First-principles data

scheelite strontium tungstate (#88), N_O; r2SCAN with HSE06 band edges (remark: further charges may be stable); zero-phonon line (ZPL) for electron capture at q = 0 3.45 eV; Franck-Condon shift dFC for capture of an electron by a center of charge 0 1.00 eV; average phonon energy for electron capture in charge state 0 72 meV; classical electron capture barrier for charge state 0 1.52 eV; Eem (radiative e⁻ capture, initial charge 0) 2.46 eV; emission FWHM at room temperature for electron capture in charge state 0 0.67 eV
YCuS2 (P212121); r2SCAN shifted to the HSE06 gap; long-wavelength index of refraction 2.66; electronic part of the relative permittivity (εel) 7.09; 589 nm refractive index 2.94; zero-frequency electronic birefringence Δn(0) 0.154; birefringence value (Δn) at λ = 589 nm 0.217; energy at which direct absorption first reaches 1 per micrometre 2.52 eV
La2FeAlO6 (#148); r2SCAN+U; density of states effective mass for electrons 5.4 m_0; effective density of states for electrons at room temperature 3.1e+20 cm^-3; energy offset of the next same-spin conduction band 0.10 eV; effective hole mass 3.2 m_0; density-of-states mass md* for holes 6.4 m_0; hole effective density of states (Nv) at room temperature 4e+20 cm^-3
Lu3AlO6 (Cmc21); r2SCAN; distance between the nearest aluminum and oxygen atoms 1.76 angstrom; distance between the nearest lutetium and oxygen atoms 2.14 angstrom
Sr2Ag3AlSn4 (P-4m2); r2SCAN; distance between the nearest silver and tin atoms 2.71 angstrom; distance between the nearest aluminum and tin atoms 2.81 angstrom; distance between the nearest strontium and silver atoms 3.47 angstrom
LaAgF4 (#123), (101) surface plane, film 6.6 angstroms in thickness; HISS (remark: doubtful: it includes the strain energy of another functional's geometry); surface energy σ 0.35 J/m²
YCuNiB2C (#119); N12; E_f -0.42 eV/atom
BaSr3Np2N6 (#12); r2SCAN; net magnetic moment μ 0.00 Bohr magnetons per atom
Nb2Se9 (C2/c); r2SCAN+rVV10; electron mass 10° off the c-axis 0.42 m_0; me*[010] 2.2 m_0; electron effective mass m* along a direction tilted 10° from the reciprocal axis a* 2.3 m_0
RuMo2Se4 (#2), I_Se, 2i site at (0.28, 0.79, 0.78); HSE06; (+/0) CTL above the VBM 0.88 eV; (+/0) CTL below the CBM 0.03 eV
corundum (aluminum oxide), V_O; PBE0; (2+/+) CTL above the VBM 3.85 eV; (+/0) CTL above the VBM 4.43 eV; (0/2-) CTL above the VBM 8.27 eV
Li7Pb2 (#164); r2SCAN; plasma frequency ωp 3.71 eV; rms Fermi velocity ⟨v_F²⟩^(1/2) 6.62 ×10⁵ m/s; interconnect figure of merit ρλ 24.7 ×10⁻¹⁶ Ω m²; minimum plasma frequency 2.62 eV; maximum plasma frequency 4.15 eV; ρλ along the most favorable axis 20.3 ×10⁻¹⁶ Ω m²